ordered In0.25Al0.75P [P-43m, No. 215], mobile holes (h⁺); HSE06 + spin-orbit coupling; highest power factor over relaxation time (300 K): 20 ×10¹⁰ W/(m K² s); highest power factor over relaxation time (600 K): 58 ×10¹⁰ W/(m K² s); highest power factor over relaxation time (900 K): 100 ×10¹⁰ W/(m K² s)